DFT-HSE06 run on IGZO (InGaZnO4) (P2/m), complex of a zinc vacancy defect and a nitrogen-on-oxygen substitution, modeled as an ordered alloy (remark: the host may rearrange around N_O–v_Zn(+1); N_O–v_Zn can rearrange into a lower defect; the host may rearrange around v_Zn(+1); a lower state of v_Zn(+1) may be missing) finished: pairing energy (positive if bound) for N_O[0] + Vac_Zn[+1] -> (N_O-Vac_Zn)[+1] = 3.25 eV
DFT-r2SCAN run on TaW3Mo8 (Cmmm) finished: spectral reflectance R(λ) at 450 nm = 59 %, spectral reflectance R(λ) at 550 nm = 57 %, spectral reflectance R(λ) at 633 nm = 60 %, spectral reflectance R(λ) at 650 nm = 60 %
DFT-r2SCAN run on Ca4IrSn (C2/c) finished: principal EFG component Vzz at the Sn site = 15.6 ×10²¹ V/m², EFG asymmetry parameter η at the Sn site = 0.04
DFT-r2SCAN run on Sr3Mn2Cu2As4 (P-3m1) finished: maximum integrated spin magnetization within an atomic sphere = 4.06 μ_B
DFT-r2SCAN run on weberite-type La3TaO7 (Cmcm), -1% uniaxial strain along [010] finished: cell volume per atom = 14.9 Å³ per atom
MACE-MPA-0 (machine-learned potential) run on MgLa2HfO6 (R3) finished: lowest Γ-point phonon frequency excluding acoustic modes (imaginary reported as negative) = 71.21 cm⁻¹
DFT-r2SCAN run on Mg3Rh (Pmmn) finished: average partial charge on magnesium by Bader partitioning = 1.45 e, average partial charge on rhodium by Bader partitioning = -4.35 e
r2SCAN+rVV10 with HSE06 band edges run on K3BAs2 (C2/c), native arsenic interstitial (remark: further charges may be stable) finished: (0/−1) CTL above the VBM = 1.43 eV, (0/−1) CTL below the CBM = 0.68 eV
r2SCAN+rVV10 run on cubic C(110) with a Ga4GeO8(001) overlayer finished: shortest nearest-neighbor distance across the interface = 1.38 Å
DFT-r2SCAN run on Sc2FeSi2 (Immm) finished: NN Fe–Si separation = 2.33 Å, NN Sc–Si separation = 2.80 Å
r2SCAN+rVV10 run on BaLaAuTe2S (Cmcm), (130) surface, ending in Au over S finished: tensile surface stress τ averaged over in-plane directions = 0.3 N/m
r2SCAN+rVV10 shifted to the HSE06 gap run on C6H7O3F (P1) finished: n∞ = 1.60, clamped-ion dielectric permittivity ε(∞) = 2.57, RI at 589 nm = 1.61, birefringence Δn at long wavelengths = 0.059, 589 nm birefringence = 0.061, Vd = 83